Simulation summary

We ran vdW-DF-cx on Heusler Mn2VAl (Fm-3m) and found that its E<sub>f</sub> is -0.3 eV/atom.
We ran r2SCAN+rVV10 on GeSi<sub>2</sub>Te<sub>5</sub> (Cmcm, #63) and found that its E<sub>f</sub> is 0.0 eV/atom.
When Ga<sub>2</sub>Zn<sub>3</sub>CdAg<sub>2</sub>S<sub>8</sub> (P1, #1) is calculated with r2SCAN+rVV10, the E<sub>f</sub> is -0.8 eV/atom.
When Cu<sub>2</sub>GeCl<sub>6</sub> (R-3, #148) is calculated with LDA, the E<sub>f</sub> is -0.9 eV/atom.